First-principles data

r2SCAN+rVV10 with HSE06 band edges predicts that ML ZrNCl in contact with TaN(110) (remark: the sheet didn't stay whole; this method failed a lab check: a barrier's change between two contacts, against spectra) has a barrier height ΦBn of -0.251 eV and a barrier height ΦBp of 3.13 eV.

r2SCAN+rVV10 gives C4H14Ga2N2Se5 (space group No. 15) a c-axis electron effective mass of 0.23 m0 and a me* (⊥ bc) of 38 m0.

DFT (r2SCAN) predicts that Pt2Ge3 (space group Pnma) has an elastic tensor component C44 of 51.9 GPa, an elastic tensor component C55 of 93.8 GPa and an elastic tensor component C66 of 91.0 GPa.

r2SCAN+rVV10 gives eitelite Na2MgC2O6 a magnetic moment per atom of 0.00 μ_B/atom.

r2SCAN + SOC gives ordered W0.5Mo0.5Se2 (space group No. 164) (remark: The undoped crystal's own electrons and holes change the coefficient by 10 μV/K or more up to 10¹⁸ per cm³ at 900 K, and the second set's often at heavier doping and lower temperature too. Those values hang on the gap, and on giving electrons and holes the same relaxation time. r2SCAN usually makes a gap too narrow. HSE06 gives these bands a gap of 1.31 eV) a Seebeck coefficient α at 600 K without doping of -77 uV/K.

DFT (LDA) predicts that MgZrP2 (space group R-3m) has a lowest optical phonon frequency at Γ (imaginary shown as negative) of 150.2 cm-1.

r2SCAN+rVV10 predicts that the Mössbauer signal from 121Sb nuclei in SnSbSe3 (space group No. 11) has an isomer shift at Sb nuclei (InSb standard) of -6.62 mm/s, an eQV_zz(Sb) of 0.85 mm/s, an electric field gradient (EFG) Vzz at antimony nuclei of -1.95 ×10²¹ V/m² and a quadrupole asymmetry parameter for antimony of 0.86.

DFT (r2SCAN) gives BiO2 (space group P42/mnm) a product of resistivity and electron mean free path along the least favourable axis of 19.7 ×10⁻¹⁶ Ω m².

DFT (r2SCAN) predicts that Zn4Sc3Si4 (space group No. 71) (ε = -3.6% along [010], all other strain components zero) has a mean nearest-neighbor separation of 2.502 Å, a shortest Zn nearest-neighbour distance of 2.371 Å and a first-shell Zn bond distance (max.) of 2.824 Å.

HSE06+BSE gives TiCaCl6 (space group No. 166) a binding energy of the first direct exciton of 2.805 eV and an optical gap (lowest bright exciton) of 1.484 eV.

r2SCAN+rVV10 predicts that Sr-ended orthorhombic perovskite-structured SrHfO3(101) with a Ce(111) overlayer (remark: this method failed a lab check: a work of adhesion's change between two substrates) has an interface separation energy of 1.40 J m⁻², a W_adh (upper limit 2 × metal surface energy) of 1.40 J m⁻² and a Young–Dupré contact angle of 92 °.

r2SCAN+DMFT at 600 K with a fixed double counting, paramagnetic gives Fe5Co (space group Cmmm) a theoretical paramagnetic-phase band gap from dynamical mean-field theory of 0.0 eV, a largest instantaneous local magnetic moment along one axis from DMFT of 2.48 μB and a largest PM-state long-lived site magnetic moment along one axis calculated with DMFT of 2.07 μB.

DFT (r2SCAN) predicts that a (0 2 1) slab of monazite-type CrSrO4 (NSP calculation) has an E_surf of 0.43 J m⁻².

r2SCAN+rVV10 predicts that YBa2S3 (space group No. 12) (at a temperature of 600 K) (remark: metallic, and in good metals electrons carry most of the heat; the lattice part leaves out scattering by electrons, so may be too high) has a lattice heat conductivity of 2.9 W/m-K, a phonon thermal conductivity of the isotopically pure crystal of 2.9 W/m-K, a lattice thermal conductivity at a grain size of 100 nm of 2.0 W/m-K, a lattice thermal diffusivity of 2.0 mm²/s, a ρc_v of 1.47 MJ/(m³ K) and a heat-capacity-weighted mean anharmonic linewidth relative to frequency (%) of 2.8.

DFT (r2SCAN) predicts that ordered ScSe0.75S0.25 (space group No. 65) has a dimensionless electron–phonon coupling (EPC) strength λ of 0.56, a percentage of the electron-phonon coupling constant λ from the three lowest branches of 34 %, a superconducting transition temperature of 1.9 K, a superconducting critical temperature Tc (anisotropic calculation) of 2.2 K, a McMillan Tc of 2.1 K and an Allen–Dynes Tc of 2.2 K.

DFT (r2SCAN) predicts that V2DyK2RbO8 (space group No. 164) has a conduction-band effective mass of 1.70 m0.